DFT results

Compound & Symmetry & System & Method & Remark & Result \\
\hline
β-Si$_3$N$_4$ & - & hole carriers & PBEsol on HSE06 bands & The power factor isn't converged with the carriers' mesh of wavevectors & drift mobility μ$_a$ along a at room temperature 150 cm²/Vs; drift mobility along the c axis at room temperature 84 cm²/Vs \\
ordered CdTe$_{0.25}$Se$_{0.75}$ & P$\bar{4}$3m & n-type carriers & PBEsol on HSE06 bands & - & 300 K drift mobility 1100 cm²/Vs; weighted mobility (T = 300 K) 40 cm²/Vs; carrier diffusion coefficient at room temperature 28 cm²/s; τ$_m$(300 K) 74 fs; acoustic phonon contribution to resistivity (to the nearest 5%) 0.00; conductivity effective mass at room temperature 0.12 m₀ \\
ordered Hf$_{0.5}$Zr$_{0.5}$O$_2$ & P2$_1$ & n-type carriers & PBEsol on HSE06 bands + spin-orbit coupling & Along at least one direction, the mobility isn't converged & 300 K drift mobility 5.6 cm²/Vs; weighted mobility (T = 300 K) 55 cm²/Vs; carrier diffusion coefficient at room temperature 0.14 cm²/s; τ$_m$(300 K) 8.4 fs; conductivity effective mass at room temperature 2.6 m₀; DOS effective mass including valley degeneracy at room temperature 4.6 m₀ \\
In7GaP8 & F-43m & electrons & PBEsol on HSE06 bands & - & 300 K drift mobility 4000 cm²/Vs; weighted mobility (T = 300 K) 130 cm²/Vs; carrier diffusion coefficient at room temperature 100 cm²/s; τ$_m$(300 K) 250 fs; acoustic phonon contribution to resistivity (to the nearest 5%) 0.00; conductivity effective mass at room temperature 0.11 m₀ \\